{"compound": "GeS3Sr", "space_group": "Pm-3m, No. 221", "method": "HSE06", "unit cell volume (5 atoms) [Å³]": 108.3, "volume per atom [Å³]": 21.65}
{"compound": "LaAu5", "space_group": "F-43m", "method": "PBEsol", "unit cell volume [Å³]": 473.2, "number of formula units Z": 4, "volume per atom [Å³]": 19.72}
{"compound": "FO3Tl3", "space_group": "Pm, No. 6", "method": "r2SCAN+rVV10", "unit cell volume [Å³]": 129.2, "number of atoms in the cell": 7}
{"compound": "CdCoO4Pb", "space_group": "Imma, No. 74", "method": "r2SCAN+U", "unit cell volume [Å³]": 378.3, "number of formula units Z": 4, "volume per atom [Å³]": 13.51}
{"compound": "AlPtRuTi", "space_group": "F-43m, No. 216", "method": "MS2", "unit cell volume [Å³]": 227.9, "number of formula units Z": 4}
{"compound": "GeHfMn", "space_group": "Pnma, No. 62", "method": "r²SCAN", "unit cell volume (Z = 4) [Å³]": 197.9}
{"compound": "CsHgKPb", "space_group": "Ama2, No. 40", "method": "PET-OMat-S (machine-learned potential)", "unit cell volume [Å³]": 735.1, "number of atoms in the cell": 16, "volume per atom [Å³]": 45.94}
{"compound": "SeSi2TeZr2", "space_group": "P4mm, No. 99", "method": "r²SCAN", "unit cell volume [Å³]": 125.5, "number of atoms in the cell": 6}